- wurtzite AlN in P63mc, -1% biaxial strain in the (0001) plane: PBEsol lattice strain Δd/d0 of the (0001) planes 0.587 %
- Sn2Pb3Si3 in R3m, -1% biaxial strain in the (0001) plane: PBE lattice strain Δd/d0 of the (0001) planes 0.525 %
- O3-sodium cobalt oxide in R-3m, +1% biaxial strain in the (0001) plane: r2SCAN lattice strain Δd/d0 of the (0001) planes -0.614 %
- zinc oxide, +0.75% biaxial strain in the (0001) plane: PBEsol lattice strain Δd/d0 of the (0001) planes -0.781 %
- Mg2CdZn5Se8 in R3m, -3% biaxial strain in the (0001) plane: PBE lattice strain Δd/d0 of the (0001) planes 2.038 %
- Cu2Al3 in P-3m1, +1% biaxial strain in the (0001) plane: PBEsol lattice strain Δd/d0 of the (0001) planes -0.372 %